With r2SCAN+rVV10, we obtain for amorphous carbon-hydrogen (95 at.% C and 5 at.% H, ρ = 3.186 g/cm³) (remark: a learned potential made the glass; the glass is under strong stress) a harmonic vibrational heat capacity per unit mass at 100 K of 0.0446 kJ/(kg K), a harmonic vibrational heat capacity per unit mass at 150 K of 0.140 kJ/(kg K), a harmonic vibrational heat capacity per unit mass at 200 K of 0.280 kJ/(kg K), a harmonic vibrational heat capacity per unit mass at 250 K of 0.447 kJ/(kg K), a harmonic vibrational heat capacity per unit mass at room temperature of 0.622 kJ/(kg K) and a harmonic vibrational heat capacity per unit mass at 400 K of 0.950 kJ/(kg K). Calculations on the orthorhombic CrB(111)/hexagonal YSi2(10-10) interface with r2SCAN+rVV10 yield a work of separation W_sep of 3.00 J/m^2, a minimum distance across the interface d_min of 1.99 Å and a Φ(film) − Φ(substrate) of 0.56 eV. With r²SCAN, we obtain for half-Heusler ZrNiSb a computed Eg of 0.00 eV. Calculations on Sc2As (Pnma) with r²SCAN yield a 3d orbital population per Sc atom (occupied states) of 2.0, a centre of gravity of the occupied Sc 3d states with respect to the Fermi energy of -1.72 eV, a 4s orbital population per As atom (occupied states) of 1.6, a centre of gravity of the occupied As 4s states with respect to the Fermi energy of -11.69 eV, a 4p orbital population per As atom (occupied states) of 4.1 and a centre of gravity of the occupied As 4p states with respect to the Fermi energy of -3.76 eV. With r²SCAN, we obtain for ZrTi2Rh4As4 (Pm) a Drude plasma energy ħΩ_p of 1.82 eV, a √⟨v_F²⟩ of 1.73 ×10⁵ m/s, a ρ0 × λ of 28.0 ×10⁻¹⁶ Ω m², a minimum plasma frequency of 1.33 eV, a maximum plasma frequency of 2.39 eV and a product of bulk resistivity and mean free path (ρ0λ) along the optimal axis of 17.2 ×10⁻¹⁶ Ω m². With r²SCAN, we obtain for Y3Co (Pnma) a magnetic moment per atom of 0.00 μB/atom. With r2SCAN+U, we obtain for InWO4 (P21/c) a vibrational free energy at 50 K of 66 meV/atom, a vibrational free energy at 100 K of 64 meV/atom, a vibrational free energy at 200 K of 55 meV/atom, a vibrational free energy at 298 K of 38 meV/atom, a vibrational free energy at 600 K of -50 meV/atom and a vibrational free energy at 1000 K of -222 meV/atom. With r²SCAN, we obtain for Sr3Ca2Pd2 (C2/m) an unscreened plasma energy of the conduction electrons of 2.36 eV, a lowest principal unscreened plasma frequency of 1.92 eV, a lowest plasmon energy of 6.19 eV, a localised surface plasmon Q factor (−ε1/ε2) for 633 nm light of 1.1, an absorptance averaged over the solar spectrum in the opaque limit of 37 % and a light transmittance τv of a 10 nm layer of 54 %. With r²SCAN, we obtain for Y6Se3S2 (C2/m) a S-site Vzz of -0.29 ×10²¹ V/m², an EFG asymmetry parameter η at the S site of 0.04, an absolute value of eQV_zz/h at the sulfur nucleus of 0.493 MHz and a position of the highest-frequency peak in the sulfur NQR spectrum of 0.247 MHz. Calculations on La5InS4 (I4/m) with r2SCAN+rVV10 yield a cell volume per atom of 27.2 Å³ per atom. Calculations on Pd5PtZn4 (P4/mmm) with r²SCAN yield an average QTAIM charge of Pd of -0.35 e, an average QTAIM charge of Pt of -0.20 e and an average QTAIM charge of Zn of 0.48 e. With r²SCAN, we obtain for HfFe2Pd9 (P4/mmm) a N(EF) with SOC of 0.40 per eV per atom. With r2SCAN+rVV10, we obtain for C10H6N2S2 (C2/c) an absolute value of eQV_zz/h at the sulfur nucleus of 47.5 MHz and a position of the highest-frequency peak in the sulfur NQR spectrum of 25.2 MHz. With r2SCAN+rVV10, we obtain for TlAgSn2Cl6 (P1) a convex hull distance ΔE_hull of 55 meV/atom, a cohesive energy per atom of 3.12 eV per atom, a mass density of 4.54 g/cc and a formation energy with SOC of -1.058 eV per atom. Calculations on a neutral Si vacancy in ScFeSi (P4/nmm) (24-atom cell) with r²SCAN (remark: doubtful) yield an avg. 1NN radial relaxation around the defect (+ outward, − inward) of -0.240 Å and a largest displacement of a host atom of 0.241 Å. Calculations on Ca10Sn6F (I-42m) with r²SCAN yield a computed Eg of 0.00 eV.